| crystal | space group | functional | electron mean free path at 300 K [nm] |
|---|---|---|---|
| SrPd3In2 | P6mm | phonons alone in PBEsol, at 300 K | 23.6 |
| ScCu2Si2 (scandium copper silicide) | I4/mmm, #139 | phonons alone in PBEsol, at 300 K | 19.4 |
| ScHf2ZrN4 (scandium hafnium zirconium nitride) | P4/mmm, #123 | phonons alone in PBEsol, at 300 K | 8.2 |
| CaRh2Si2 (calcium rhodium silicide) | I4/mmm, #139 | phonons alone in PBEsol, at 300 K | 15.3 |
| NiSi2 (nickel silicide) | Fm-3m, #225 | phonons alone in PBEsol, at 300 K | 13.6 |
| Zr3InB (zirconium indium boride) | Pm-3m, #221 | phonons alone in PBEsol, at 300 K | 2.8 |
| Cu3Au-type Ir3Pa | - | phonons alone in PBEsol, at 300 K | 22.1 |
| intermetallic BaAgSn3 | I4mm, #107 | phonons alone in PBEsol, at 300 K | 12.1 |
| Zr2B2S | P-6m2, #187 | phonons alone in PBEsol, at 300 K | 26.1 |
| intermetallic Ti2RuOs | Fm-3m, #225 | phonons alone in PBEsol, at 300 K | 44.4 |
| intermetallic Zr3Pb | Cmcm, #63 | phonons alone in PBEsol, at 300 K | 3.7 |
| Sc2HfN | P63/mmc | phonons alone in r2SCAN, at 300 K | 2.0 |
| Sc2GeTe | R-3m | phonons alone in r2SCAN, at 300 K | 25.4 |
| YCo2B2 | I4/mmm | phonons alone in PBEsol, at 300 K | 12.7 |
| Mg2PdPt | P4/mmm | phonons alone in PBEsol, at 300 K | 42.6 |
| ScAlGe (scandium aluminum germanide) | Cmcm, #63 | phonons alone in PBEsol, at 300 K | 10.7 |
| intermetallic Hf2Hg | I4/mmm, #139 | phonons alone in PBEsol, at 300 K | 2.8 |
| Cu3Se2S | Amm2, #38 | phonons alone in PBEsol, at 300 K | 8.6 |
| intermetallic Sc2MgRu | P4/mmm, #123 | phonons alone in PBEsol, at 300 K | 12.5 |
| ThSbAs | P4/nmm | phonons alone in PBEsol, at 300 K | 14.6 |
| intermetallic CaNi2Zn3 | P6/mmm, #191 | phonons alone in PBEsol, at 300 K | 10.0 |
| InNbS2 | P63/mmc | phonons alone in PBEsol, at 300 K | 5.9 |
| intermetallic SrZn5 | P6/mmm, #191 | phonons alone in PBEsol, at 300 K | 9.1 |
| intermetallic Ti3Ir2Ga3 | P-62m, #189 | phonons alone in PBEsol, at 300 K | 4.9 |
| intermetallic Sc2TcCu | Fm-3m, #225 | phonons alone in r2SCAN, at 300 K | 12.6 |
| Sr2As (strontium arsenide) | I4/mmm, #139 | phonons alone in PBEsol, at 300 K | 8.4 |
| intermetallic Re2Zn | P63/mmc, #194 | phonons alone in PBEsol, at 300 K | 8.6 |
| Cu7Sb (copper antimonide) | P4/mmm, #123 | phonons alone in PBEsol, at 300 K | 15.8 |
| CaNi2Si2 (calcium nickel silicide) | I4/mmm, #139 | phonons alone in PBEsol, at 300 K | 8.3 |
| Mg3N | P63/mmc | phonons alone in PBEsol, at 300 K | 12.1 |
| OsB | P-6m2 | phonons alone in r2SCAN, at 300 K | 13.8 |
| CuSe2 (copper selenide) | Pnnm, #58 | phonons alone in PBEsol, at 300 K | 5.4 |